Calculated properties

Calculations on Ga1 Hf1 N1 V1 in P-3m1 with r2SCAN yield an energy above hull of 114 meV/atom, a cohesive energy of 5.66 eV/atom, a states at Fermi level of 0.33 per eV per atom, an unenhanced Sommerfeld coefficient of 3.08 mJ/(mol K²), a density of 9.46 g/cm³ and a formation energy with spin-orbit coupling of -0.996 eV/atom.

With PET-OMAD-S (machine-learned potential), we obtain for Mo1 Rh1 in P4/mmm a lowest optical phonon at the zone centre (negative if imaginary) of 156.7 cm⁻¹, a mean linear thermal expansion coefficient at 300 K of 10.09 10⁻⁶/K, a thermal expansion coefficient across the c axis at 300 K of 9.546 10⁻⁶/K, a thermal expansion coefficient along the c axis at 300 K of 11.17 10⁻⁶/K, a mean Grüneisen parameter at 300 K of 2.899 and a heat capacity at constant pressure at 300 K of 48.48 J/(mol K).

Calculations on Au4 Cu3 V1 in Pmma with r2SCAN yield an energy above hull of 39 meV/atom, a cohesive energy of 3.81 eV/atom, a states at Fermi level of 0.33 per eV per atom, an unenhanced Sommerfeld coefficient of 6.24 mJ/(mol K²), a density of 14.24 g/cm³ and a formation energy with spin-orbit coupling of -0.073 eV/atom.

With r2SCAN+rVV10, harmonic, at constant volume, we obtain for Be2 Ge2 Hf3 Te2 Zr1 in P-6m2 (element: Ge) a harmonic heat capacity at 298 K by r2SCAN of 219 J/(mol K).

Calculations on Co1 Ni15 in P4/mmm with r2SCAN yield an energy above hull of 5 meV/atom, a cohesive energy of 4.66 eV/atom, a states at Fermi level of 1.09 per eV per atom, an unenhanced Sommerfeld coefficient of 41.0 mJ/(mol K²) and a density of 9.24 g/cm³.

Calculations on paramontroseite vanadium dioxide (VO2) with PBEsol+DMFT yield an electronic heat capacity coefficient γ of 27.483 mJ/(mol K²).

Calculations on As3 Ga1 La2 Rh4 in P-4m2 with r2SCAN yield an energy above hull of 51 meV/atom, a cohesive energy of 5.15 eV/atom, a states at Fermi level of 0.63 per eV per atom, an unenhanced Sommerfeld coefficient of 14.9 mJ/(mol K²) and a density of 8.82 g/cm³.

Calculations on Cd1 Cl6 Rb4 in R-3c with r2SCAN+rVV10 yield a vibrational entropy (50 K) of 84 J/(mol K), a vibrational entropy (100 K) of 207 J/(mol K), a vibrational entropy (200 K) of 374 J/(mol K), a vibrational entropy (298 K) of 478 J/(mol K), a vibrational entropy (600 K) of 668 J/(mol K) and a vibrational entropy (1000 K) of 807 J/(mol K).

With r2SCAN+rVV10, we obtain for Ag1 Co1 Te2 in R-3m an energy above hull of 134 meV/atom, a cohesive energy of 3.30 eV/atom, a states at Fermi level of 0.38 per eV per atom, an unenhanced Sommerfeld coefficient of 3.56 mJ/(mol K²), a density of 7.18 g/cm³ and a formation energy with spin-orbit coupling of -0.005 eV/atom.

With r2SCAN+rVV10, we obtain for amorphous Zr46Hf31Ta23 oxide (remark: a learned potential made the glass) a vibrational entropy at 300 K of 2.35 k_B per atom and a zero-point energy of 69.3 meV/atom.

With r2SCAN, we obtain for Ca2 Pt1 Si2 in C2/m an energy above hull of 33 meV/atom, a cohesive energy of 4.69 eV/atom, a states at Fermi level of 0.34 per eV per atom, an unenhanced Sommerfeld coefficient of 4.00 mJ/(mol K²), a density of 5.32 g/cm³ and a formation energy with spin-orbit coupling of -0.845 eV/atom.

With PBEsol+DMFT, we obtain for Hf2 Pt1 V3 in R-3m an electronic heat capacity coefficient γ of 14.118 mJ/(mol K²).

Calculations on amorphous (SnO2)0.683(In2O3)0.242(WO3)0.075 with r2SCAN+rVV10 (remark: a learned potential made the glass) yield a vibrational entropy at 300 K of 2.50 k_B per atom and a zero-point energy of 66.3 meV/atom.

With r2SCAN+rVV10, we obtain for Er2YbSe4 in Pnma (remark: 4f levels left out) an energy above hull of 0.0 meV/atom, a states at Fermi level of 0.36 per eV per atom, an unenhanced Sommerfeld coefficient of 5.88 mJ/(mol K²), a density of 7.69 g/cm³ and a formation energy with spin-orbit coupling of -2.208 eV/atom.

With r2SCAN, we obtain for La1 Sc1 Sn1 in P4/nmm an energy above hull of 0.0 meV/atom, a cohesive energy of 4.52 eV/atom, a states at Fermi level of 0.61 per eV per atom, an unenhanced Sommerfeld coefficient of 4.29 mJ/(mol K²), a density of 5.64 g/cm³ and a formation energy with spin-orbit coupling of -0.779 eV/atom.

Calculations on Hg7 Rb2 in P-3m1 with r2SCAN yield an energy above hull of 0.0 meV/atom, a cohesive energy of 0.77 eV/atom, a states at Fermi level of 0.32 per eV per atom, an unenhanced Sommerfeld coefficient of 6.75 mJ/(mol K²), a density of 9.26 g/cm³ and a formation energy with spin-orbit coupling of -0.247 eV/atom.

With r2SCAN, we obtain for Mg1 Pd4 Sc5 in P4/mmm an energy above hull of 19 meV/atom, a cohesive energy of 4.56 eV/atom, a states at Fermi level of 0.69 per eV per atom, an unenhanced Sommerfeld coefficient of 16.2 mJ/(mol K²) and a density of 5.88 g/cm³.

With PBEsol+DMFT, we obtain for Co1 Rh1 Ta1 Zn1 in F-43m an electronic heat capacity coefficient γ of 12.972 mJ/(mol K²).

With r2SCAN, we obtain for As4 Hf1 Ni3 Pd1 Ti1 Zr1 in Pm an energy above hull of 33 meV/atom, a cohesive energy of 5.01 eV/atom, a states at Fermi level of 0.19 per eV per atom, an unenhanced Sommerfeld coefficient of 4.8 mJ/(mol K²), a density of 8.48 g/cm³ and a formation energy with spin-orbit coupling of -0.801 eV/atom.

With r2SCAN+U, we obtain for Co2 O9 Sr3 Ti1 in C2 an energy above hull of 50 meV/atom, a states at Fermi level of 0.09 per eV per atom, an unenhanced Sommerfeld coefficient of 3.1 mJ/(mol K²) and a density of 5.46 g/cm³.

With r2SCAN, we obtain for VFeSi2 in Immm an energy above hull of 35 meV/atom, a cohesive energy of 5.05 eV/atom, a states at Fermi level of 0.45 per eV per atom, an unenhanced Sommerfeld coefficient of 4.20 mJ/(mol K²) and a density of 5.62 g/cm³.

With PET-MAD, by thermodynamic integration, we obtain for Cd3 Se4 Zn1 in P-43m a melting point by a universal potential of 1127 K, a heat of fusion by a universal potential of 102.4 kJ/mol and a change of volume on melting by a universal potential of -0.2 %.

With r2SCAN, we obtain for Ag3 Na1 O2 in Ibam an isochoric heat capacity (50 K) of 50.4 J/(mol K), an isochoric heat capacity (100 K) of 81.6 J/(mol K), an isochoric heat capacity (200 K) of 116.4 J/(mol K), an isochoric heat capacity (298 K) of 131.4 J/(mol K), an isochoric heat capacity (600 K) of 144.6 J/(mol K) and an isochoric heat capacity (1000 K) of 147.6 J/(mol K).

With r2SCAN, we obtain for Hf3 V8 Zr1 in P3m1 an energy above hull of 34 meV/atom, a cohesive energy of 5.15 eV/atom, a states at Fermi level of 1.30 per eV per atom, an unenhanced Sommerfeld coefficient of 36.8 mJ/(mol K²), a density of 8.56 g/cm³ and a formation energy with spin-orbit coupling of 0.026 eV/atom.